PBEsol on HSE06 bands + spin-orbit coupling run on AgCd2InS4 (I-42m), holes finished: total density-of-states effective mass at 300 K = 0.97 m₀, effective density of states N_eff at 300 K = 2.4 ×10¹⁹ per cm³, calculated Seebeck coefficient S at 300 K and 1 × 10¹⁸ cm⁻³ = 470 μV K⁻¹, calculated maximum power factor S²σ at T = 300 K = 6.8 μW/(cm K²), ε_∞ = 5.80, static dielectric constant = 9.2